LiNbTe2 [P6_3/mmc] by optB88-vdW => unit cell volume 184.9 Å³, number of atoms in the cell 8
Y2HfCu4Ge4 [Immm] by r²SCAN => unit cell volume 367.8 Å³, number of formula units Z 2
ScAgC2 [P4/nmm] by PBE => unit cell volume 104.0 Å³, number of formula units Z 2
La2Zr2O7 [Fd-3m] by HSE06 => unit cell volume (88 atoms) 1254 Å³
L21 ScPd2Ga by PET-OMAD-S (machine-learned potential) => unit cell volume (16 atoms) 249.2 Å³
γ-VH2 by PET-OMat-S (machine-learned potential) => unit cell volume (Z = 4) 74.79 Å³
Hg4Zn3Se2S5 [C2] by r²SCAN => unit cell volume 667.5 Å³, number of formula units Z 2, volume per atom 23.84 Å³
Ga2TeS [Cm] by r2SCAN+D3(BJ) => unit cell volume 206.8 Å³, number of formula units Z 2, volume per atom 25.85 Å³